Simulation summary

With r²SCAN+SOC, we obtain for Bi3GaS6 in Cmc2_1 a magnitude of the valence-band spin splitting of 12 meV, a coefficient α of the SOC-induced valence-band spin splitting of 0.15 eV Å and a conduction-band spin splitting of 640 meV.

Calculations on a (0001) slab of HfTiZnN in P6_3mc with r2SCAN yield a surface energy per unit area of 1.81 J m-2.

With r²SCAN+rVV10, we obtain for Ba2InZrSe5 in Cmc2_1 a Ba 5d projected DOS at the Fermi level (states/eV per Ba atom) of 0.050, an In 5s projected DOS at the Fermi level (states/eV per In atom) of 0.20, an In 5p projected DOS at the Fermi level (states/eV per In atom) of 0.048, a Zr 4d projected DOS at the Fermi level (states/eV per Zr atom) of 1.10 and a Se 4p projected DOS at the Fermi level (states/eV per Se atom) of 0.068.

Calculations on Ba2TeO5 in C2/c with r²SCAN+rVV10 yield an E_form of -2.34 eV atom⁻¹.

Calculations on CaNb2S4 in Pbcm with r2SCAN yield an average partial charge on calcium by Bader partitioning of 1.52 e, an average partial charge on niobium by Bader partitioning of 1.53 e and an average partial charge on sulfur by Bader partitioning of -1.14 e.

With r²SCAN+U, we obtain for MnVF5 in Immm a T_N of 26 K, a molecular-field ordering temperature of 71 K, a Weiss temperature θ_W of -26 K, a magnon bandwidth of 21 meV, a maximum magnon propagation speed of 2.8 km s⁻¹ and a lowest spin-wave speed c_min of 1.2 km s⁻¹.

Calculations on conduction-band electrons in TiRhAs in F-43m with r²SCAN+SOC (remark: The undoped crystal's own electrons and holes change the coefficient by 10 μV/K or more up to 10¹⁸ per cm³ at 900 K, and the second set's often at heavier doping and lower temperature too. Those values hang on the gap, and on giving electrons and holes the same relaxation time. r2SCAN usually makes a gap too narrow. HSE06 gives these bands a gap of 1.59 eV) yield a maximum S²σ/τ at room temperature for abs(S) ≥ 100 μV/K of 11 ×10¹⁰ W/(m K² s).

Calculations on Ir2RhAl3 in Cmmm ((001)-plane biaxial strain: -1%) with MACE-MPA-0 (machine-learned potential) yield a wavenumber of the lowest-lying optical phonon at the Brillouin zone centre (negative if imaginary) of 103.9 cm-1.

Calculations on K2Pd3S4 in Fddd with HSE06 yield a calculated energy gap of 2.18 eV.

With r²SCAN+U, we obtain for K2ScCrO4 in P2/m an average partial charge on potassium by Bader partitioning of 0.81 e, an average partial charge on scandium by Bader partitioning of 2.06 e, an average partial charge on chromium by Bader partitioning of 1.82 e and an average partial charge on oxygen by Bader partitioning of -1.37 e.

With PBEsol, we obtain for a (100) slab of LaO2 in P-1 (film thickness 8.8 Å) a calculated energy gap of 0.00 eV.

Calculations on cadmium cyanamide (CdCN2) in R-3m (absolute temperature 300 K) with r2SCAN yield a lattice thermal conductivity (k_L) of 6.9 W/(m·K), a lattice contribution to thermal conductivity in the isotopically pure limit of 7.0 W/(m·K), a κ_ph with boundary scattering for 100 nm grains of 4.7 W/(m·K), a phonon thermal diffusivity of 3.2 mm²/s, a C_V per unit volume of 2.18 MJ/(m³ K) and a heat-capacity-weighted relative anharmonic linewidth (% of phonon frequency) of 4.6.